| Formula | Symmetry | System | Method | Result |
|---|---|---|---|---|
| SrCaPb2Cl8 | P2/m | - | r2SCAN+rVV10 | nearest neighbours (Ca–Cl) 2.74 Å; nearest neighbours (Sr–Cl) 2.87 Å; nearest neighbours (Pb–Cl) 2.89 Å |
| WTa3Te8 | P-6m2, hexagonal | pressurized to 2 GPa | optB88-vdW | density of states within about 0.4 eV of the Fermi level 0.576 states/eV per atom |